HSE06 hybrid DFT predicts that O replacing N (ON) in rhombohedral beta-CuSCN has a transition level above valence band (+1/0) of 0.72 eV, a transition level below conduction band (+1/0) of 2.70 eV, a transition level above valence band (0/-1) of 1.58 eV and a transition level below conduction band (0/-1) of 1.84 eV.
r2SCAN+rVV10 predicts that Rh(111) on Bi2O3(−101) (bismite structure) (remark: this method failed a lab check: a work of adhesion's change between two substrates) has a work of separation of 1.13 J/m², a work of adhesion (at most twice the metal's surface energy) of 1.13 J/m² and a contact angle of 125 degrees.
HSE06 hybrid DFT gives FeScF<sub>6</sub> (iron scandium fluoride) (space group R-3) (with the lattice vectors of FeAuF<sub>6</sub>) (remark: without LO-TO splitting) a top optical phonon of 649 cm-1.
r2SCAN+rVV10 gives non-crystalline 48.4Al<sub>2</sub>O<sub>3</sub>–36.1SiO<sub>2</sub>–15.6La<sub>2</sub>O<sub>3</sub> (mol%) (remark: a learned potential made the glass) a harmonic heat capacity (100 K) of 0.214 J/(g K), a harmonic heat capacity (150 K) of 0.334 J/(g K), a harmonic heat capacity (200 K) of 0.434 J/(g K), a harmonic heat capacity (250 K) of 0.516 J/(g K), a harmonic heat capacity (300 K) of 0.581 J/(g K) and a harmonic heat capacity (400 K) of 0.674 J/(g K).
r2SCAN+U gives SrFePoO<sub>6</sub> (space group C2) an energy above hull of 71 meV/atom, a density of 5.71 g/cm³ and a formation energy with spin-orbit coupling of -1.495 eV/atom.
strained cells' stresses (r2SCAN) gives chalcopyrite ZnSiAs2 (space group I-42d) a longitudinal modulus, as AMSET was given it of 142 GPa.
r2SCAN+D3(BJ) gives Ga4Se3S (space group P63mc) (-2.4% uniaxial strain along [1-100]) (remark: doubtful) a lattice constant c of 31.96 Å.
r2SCAN meta-GGA predicts that the 121Sb Mössbauer spectrum of BiPtSbO6 (space group P-31c) has an isomer shift against InSb (Sb) of 6.69 mm/s, a quadrupole coupling (Sb) of -2.85 mm/s, a field gradient Vzz (Sb) of 6.49 ×10²¹ V/m² and a field gradient's asymmetry (Sb) of 0.00.
r2SCAN meta-GGA gives the (114) intermetallic Mn<sub>3</sub>Al<sub>5</sub> surface (space group I4/mmm) (Mn<sub>3</sub>Al<sub>5</sub>-terminated, with Mn<sub>3</sub>Al<sub>5</sub> beneath) a work function of 4.5 eV.
r2SCAN meta-GGA gives La2RhZn3Ge4 (space group P-4m2) a field gradient Vzz (La) of -2.15 ×10²¹ V/m², a field gradient's asymmetry (La) of 0.11, a quadrupole coupling size (La) of 10.7 MHz and a highest NQR line (La) of 2.29 MHz.
r2SCAN+rVV10 gives Sr2Au2Bi (space group P4/mbm) a mean Bader charge (Sr) of 1.40 e, a mean Bader charge (Au) of -1.06 e and a mean Bader charge (Bi) of -0.68 e.
r2SCAN meta-GGA gives intermetallic TiNb<sub>2</sub>Mo<sub>3</sub> (space group Cmmm) a phonon-limited resistivity at 300 K of 14 μΩ cm.